YTe₃ in Cmcm | r²SCAN+rVV10 | states at Fermi level with spin-orbit coupling 0.22 per eV per atom
Rh5Pt6Cu in Immm | r2SCAN | states at Fermi level with spin-orbit coupling 1.40 per eV per atom | cohesive energy with spin-orbit coupling 5.13 eV/atom
InAuPtPd in F-43m | r2SCAN | states at Fermi level with spin-orbit coupling 0.39 per eV per atom
AuNi₉Fe₂ in P4/mmm | r2SCAN | states at Fermi level with spin-orbit coupling 0.63 per eV per atom
AuAsTe in P-1 | r²SCAN+rVV10 | states at Fermi level with spin-orbit coupling 0.34 per eV per atom
SnAuBa₂Se₅ in Cmc2₁ | r²SCAN+rVV10 | states at Fermi level with spin-orbit coupling 0.22 per eV per atom
Ag₂Pt₂Sr₅ in Cmce | r2SCAN | states at Fermi level with spin-orbit coupling 0.47 per eV per atom
PdIrSb₄ in P2₁/c | r2SCAN | states at Fermi level with spin-orbit coupling 0.52 per eV per atom
Au₆Sc₅Y in Immm | r2SCAN | states at Fermi level with spin-orbit coupling 0.65 per eV per atom
Zn₄Cu₅Pt in C2/m | r2SCAN | states at Fermi level with spin-orbit coupling 0.30 per eV per atom | cohesive energy with spin-orbit coupling 3.24 eV/atom
BiIn₂Ag₂ in P4/mbm | r2SCAN | states at Fermi level with spin-orbit coupling 0.36 per eV per atom
Rh3Pt4 in Immm | r2SCAN | states at Fermi level with spin-orbit coupling 1.57 per eV per atom | cohesive energy with spin-orbit coupling 5.22 eV/atom
PtSr₄N in C2/c | r2SCAN | states at Fermi level with spin-orbit coupling 0.47 per eV per atom
Fe3Sb in Fm-3m | r2SCAN | states at Fermi level with spin-orbit coupling 0.70 per eV per atom
TiZrSbP in P-6m2 | r2SCAN | states at Fermi level with spin-orbit coupling 0.30 per eV per atom
GaPtPd₂ in P4/mmm | r2SCAN | states at Fermi level with spin-orbit coupling 0.80 per eV per atom
BiAl₂Ga₄ in C2/m | r2SCAN | states at Fermi level with spin-orbit coupling 0.39 per eV per atom
PtPd₄Ba₇ in Cm | r2SCAN | states at Fermi level with spin-orbit coupling 0.51 per eV per atom
BiTi₆N in R-3m | r2SCAN | states at Fermi level with spin-orbit coupling 0.69 per eV per atom
La2Au3InAl4 in P-4m2 | r2SCAN | states at Fermi level with spin-orbit coupling 0.38 per eV per atom
Zn₃Pt₂Mg₂ in C2/m | r2SCAN | states at Fermi level with spin-orbit coupling 0.35 per eV per atom | cohesive energy with spin-orbit coupling 3.14 eV/atom
Sc₅Te₂ in Cmcm | r2SCAN | states at Fermi level with spin-orbit coupling 0.78 per eV per atom
La3Pt4Al2 in C2/m | r2SCAN | states at Fermi level with spin-orbit coupling 0.69 per eV per atom | cohesive energy with spin-orbit coupling 5.53 eV/atom
Ni₇TaAs₂ in I4/mmm | r2SCAN | states at Fermi level with spin-orbit coupling 0.56 per eV per atom